- VMoNi12In2 (I4/mmm): PBEsol cell volume 376.8 Å³, number of formula units Z 2
- monoclinic Ba2BiSbO6: HSE06 volume of the conventional unit cell 312.3 Å³, number of atoms in the cell 20, volume per atom 15.62 Å³
- RuSn4Te2 (P-3m1): PBEsol unit cell volume (Z = 1) 185.6 Å³
- BaNbN2O8 (P-3m1): MACE-MPA-0 (machine-learned potential) unit cell volume 167.7 Å³, number of formula units Z 1, volume per atom 13.98 Å³
- Pb6HgSTe6 (R3m): r2SCAN volume of the unit cell (hexagonal axes, 42 atoms) 1371 Å³
- Na2Li(NH2)3 (P42/m): r2SCAN cell volume V 417.6 Å³, number of atoms in the cell 48
- V17S32 (C2/m): r2SCAN unit cell volume (98 atoms) 1764 Å³
- CdTiTeO6 (P312): r2SCAN volume of the unit cell (9 atoms) 110.9 Å³, volume per atom 12.32 Å³
- W2Mo2Ge3Si5 (Pm): PBEsol unit cell volume 167.2 Å³, number of atoms in the cell 12, volume per atom 13.93 Å³
- SnCl4 (P2/c): PET-OMat-S+D3(BJ) (machine-learned potential) unit-cell volume 273.3 Å³, number of atoms in the cell 10
- CoRu3 (P-6m2): r2SCAN unit-cell volume 51.76 Å³, number of formula units Z 1
- VCoGe2 (P4/nmm): r2SCAN conventional cell volume 107.5 Å³, number of formula units Z 2
- Ti7CoCu8 (Pmm2): MACE-MPA-0 (machine-learned potential) unit cell volume (16 atoms) 225.0 Å³
- NaMgBO3 (C2/c): r2SCAN volume of the conventional unit cell 236.2 Å³, number of formula units Z 4
- HgS (P6_3mc): PBEsol unit cell volume (8 atoms) 204.3 Å³
- Na2NiGaF7 (Imma): PBEsol (remark: not the ground state) cell volume 540.1 Å³, number of atoms in the cell 44, volume per atom 12.27 Å³